DFT results

Compound  Symmetry  Theory  Remark  Result
Ga$_2$AsP(001) contacted by Cr  -  DFT-r2SCAN  -  interface energy 1.45 J/m²
Hf$_2$CN  R$\bar{3}$m, #166  DFT-r2SCAN  -  bulk modulus 264 GPa
NiTi(PO$_4$)$_2$  R3, #146  r2SCAN+U shifted to the HSE06 gap  -  refractive index at long wavelengths 1.85; electronic permittivity 3.41; refractive index at 589 nm 1.90; birefringence at long wavelengths 0.021; birefringence at 589 nm 0.019; Abbe number 22
SrPt$_2$Si$_2$  P4/nmm, #129  DFT-r2SCAN  -  resistivity times mean free path along worst axis 48.8 ×10⁻¹⁶ Ω m²
MnAu$_5$Sb  P4/mmm, #123  DFT-r2SCAN  without LO-TO splitting  top optical phonon 159 cm⁻¹
Cs$_2$Al$_2$OSe$_3$  P$\bar{1}$, #2  DFT-r2SCAN  -  shear modulus 6 GPa; Young's modulus 16 GPa
CoAl$_6$Ge$_2$  P$\bar{6}$, #174  PBEsol+DMFT  -  largest lasting moment of a d shell in the paramagnet 0.055 μB; largest instantaneous moment of a d shell 1.306 μB; mass enhancement of the quasiparticles 1.057
In2AlSe4  I-42m  r2SCAN+rVV10  -  colour CIELAB (L*) 53; colour CIELAB (a*) 2; colour CIELAB (b*) -6; colour CIELAB (C*) 6